{"formula": "B2 ScRu", "xc": "DFT (PBE)", "cell volume (2 atoms) [Å³]": 33.18, "volume per atom [Å³]": 16.59}
{"formula": "Ba4O3F", "sg": "Pm-3m", "xc": "DFT (LDA)", "cell volume [Å³]": 159.7, "number of atoms in the cell": 8}
{"formula": "Y2TaNbO8", "sg": "P2", "xc": "DFT (r2SCAN)", "cell volume [Å³]": 147.1, "number of formula units Z": 1}
{"formula": "Sc3InO", "sg": "Pmmm", "xc": "DFT (PBEsol)", "cell volume (5 atoms) [Å³]": 87.50}
{"formula": "GaSc2AlB2N6", "sg": "Cm", "xc": "PET-OMAD-S+D3(BJ) (machine-learned potential)", "cell volume [Å³]": 236.0, "number of formula units Z": 2}
{"formula": "AgPS3", "sg": "C2/m", "xc": "DFT (PBE)", "cell volume (20 atoms) [Å³]": 506.6}
{"formula": "MoV2S6", "sg": "R-3", "xc": "r²SCAN+rVV10", "cell volume (hexagonal axes) [Å³]": 469.1, "number of atoms in the cell": 27}
{"formula": "BaYPd2", "sg": "Pmmn", "xc": "DFT (r2SCAN)", "cell volume [Å³]": 216.1, "number of formula units Z": 2}